| Formula | Space group | Theory | Result |
|---|---|---|---|
| LaOBr | P4/nmm | r2SCAN meta-GGA | volume of the conventional unit cell 130.8 Å³; number of formula units Z 2 |
| PbCaF₆ | R-3 | r2SCAN+D3(BJ) | volume of the conventional unit cell (hexagonal axes) 294.2 Å³; number of atoms in the cell 24 |
| Ga₂Ru₃MnMoTi | Cmme | GGA-PBEsol | volume of the conventional unit cell 432.6 Å³; number of formula units Z 4 |
| BaMgO4 | C2 | MACE-MPA-0 (machine-learned potential) | volume of the conventional unit cell (Z = 2) 170.0 Å³; volume per atom 14.17 Å³ |